First-principles data

We ran r2SCAN on NbB (Pnma) and found that its plasma energy is 4.10 eV, its RMS Fermi velocity is 6.02 ×10⁵ m/s, its ρλ is 18.6 ×10⁻¹⁶ Ω m², its minimum plasma frequency is 3.64 eV, its ħω_p (max) is 4.58 eV and its resistivity × MFP along the best axis is 15.9 ×10⁻¹⁶ Ω m².

When hexagonal Ta2AlB6 (#191) is calculated with r2SCAN, the N(EF) including spin-orbit coupling is 0.22 per eV per atom and the binding energy per atom relative to free atoms (SOC included) is 6.63 eV per atom.

We ran HSE06 on the (101) tetragonal ordered Hf0.5Ti0.5O2 surface (#119) (O termination above Ti, from the bulk band edges) and found that its surface electron affinity is 4.95 eV.

We ran r2SCAN on hexagonal SrGaAl (#187) and found that its abs. cross section per particle volume (small sphere in water, 400–700 nm) is 16 μm²/μm³ and its abs. cross section per particle volume (small sphere in water, 700–1350 nm) is 5.5 μm²/μm³.

We ran r2SCAN on orthorhombic BaMo2O5(SeO3)2 (#36) and found that its Frohlich constant for electrons is 5.85, its dimensionless Fröhlich hole–phonon coupling constant is 7.70 and its average longitudinal optical (LO) phonon energy is 54 meV.

As measured, PbSe (Fm-3m) has a cohesive energy of 523 kJ/mol (heats of formation), a density of 8.1 g/cm³ (clausthalite, cubic, single crystal) and a formation enthalpy of -100.3 kJ/mol (single crystal, from cell data at 490-600 K, recalculated to 298.15 K, electrochemical cell). We ran r2SCAN+rVV10 on rock-salt PbSe and found that its distance to the convex hull is 0.0 meV/atom, its energy of cohesion is 3.57 eV per atom, its mass density is 8.21 g cm⁻³ and its formation energy per atom including spin-orbit coupling is -0.563 eV per atom.

We ran r2SCAN+rVV10 on Y8Ge3Te4S (R-3m) and found that its tellurium 5s occupation number per atom is 1.6, its occupied Te 5s band centre relative to EF is -12.35 eV, its tellurium 5p occupation number per atom is 4.6, its occupied Te 5p band centre relative to EF is -3.98 eV, its sulfur 3p occupation number per atom is 4.7 and its occupied S 3p band centre relative to EF is -5.09 eV.

We ran r2SCAN on tetragonal ordered Ba0.25Sr0.75In (#123) and found that its B0 is 29 GPa.

We ran r2SCAN on orthorhombic Sn3O4 (#55) and found that its elastic tensor component C11 is 33.2 GPa, its elastic tensor component C12 is 57.2 GPa, its elastic tensor component C13 is 26.8 GPa, its elastic tensor component C22 is 115 GPa, its elastic tensor component C23 is 43.5 GPa and its elastic tensor component C33 is 188 GPa.

When monoclinic LaAu3C3 (#10) is calculated with r2SCAN, the formation energy from the elements is 0.16 eV per atom.

We ran r2SCAN on K2Li4UO6 (P-3m1) (remark: has imaginary modes; without LO-TO splitting) and found that its highest optical phonon frequency at Γ is 739 cm⁻¹.

We ran r2SCAN on orthorhombic Ca3Pt3Cu (#63) and found that its ⟨V_Bader⟩(Ca) is 14.0 Å3, its ⟨V_Bader⟩(Pt) is 29.8 Å3 and its ⟨V_Bader⟩(Cu) is 17.8 Å3.

When glassy Si0.7Al0.22Zr0.08O0.868N0.682 is calculated with r2SCAN+rVV10 (remark: a learned potential made the glass), the constant-volume specific heat (harmonic approximation, 100 K) is 0.202 kJ/(kg K), the constant-volume specific heat (harmonic approximation, 150 K) is 0.347 kJ/(kg K), the constant-volume specific heat (harmonic approximation, 200 K) is 0.474 kJ/(kg K), the constant-volume specific heat (harmonic approximation, 250 K) is 0.583 kJ/(kg K), the constant-volume specific heat (harmonic approximation, 300 K) is 0.673 kJ/(kg K) and the constant-volume specific heat (harmonic approximation, 400 K) is 0.807 kJ/(kg K).

When orthorhombic GaTaO4 (#65) is calculated with PET-MAD-S 1.6 (machine-learned potential), the volume is 10.8 A^3/atom.

When hexagonal GdCo4B (#191) is calculated with r2SCAN, the B magnetic moment is 0.07 μB.

When monoclinic Pb2Mg(BO3)2 (#12) is calculated with r2SCAN, the density of states effective mass for electrons is 0.52 mₑ, the conduction band effective density of states Nc at 300 K is 9.5e+18 cm^-3, the gap to the next-higher conduction band is 1.35 eV, the mh* is 0.97 mₑ, the density-of-states mass md* for holes is 1.8 mₑ and the effective density of states in the valence band at 300 K is 6e+19 cm^-3.